| crystal | space group | method | net moment [μB per formula unit] |
|---|---|---|---|
| PbCm<sub>2</sub>Br<sub>2</sub> | P-3m1 | r2SCAN+rVV10 | 0.00 |
| KNaCmNbO<sub>5</sub> | P4/nmm | r2SCAN | 0.00 |